Simulation summary

Au2 Ca3 Zn1 (space group Pnma, orthorhombic); r2SCAN; mean Ca Bader volume 15.9 Å3; mean Au Bader volume 41.8 Å3; mean Zn Bader volume 23.4 Å3
Br8 Cs1 Rb2 Tc1 (space group P2/m, monoclinic); r2SCAN+rVV10; mean Cs Bader volume 40.4 Å3; mean Rb Bader volume 26.0 Å3; mean Tc Bader volume 13.9 Å3; mean Br Bader volume 36.3 Å3
C2 Fr1 Ni1 O6 (space group R-3, rhombohedral); r2SCAN+U; mean Fr Bader volume 41.6 Å3; mean Ni Bader volume 8.5 Å3; mean C Bader volume 3.1 Å3; mean O Bader volume 14.2 Å3
C1 Rh3 Tm1 (space group Pm-3m, cubic); r2SCAN; mean Tm Bader volume 13.3 Å3; mean Rh Bader volume 16.4 Å3; mean C Bader volume 7.5 Å3